Calculated properties

Formula & Space group & Method & Theoretical absolute deviation of the optical gap from 3.1 eV [eV] \\
\hline
InSnBr3 & Cmcm & derived from G0W0 with the Wannier-Mott model (from r2SCAN) & 0.41 \\
Cs2CaH4 & I4/mmm & derived from G0W0 with the Bethe-Salpeter equation (from r2SCAN) & 1.66 \\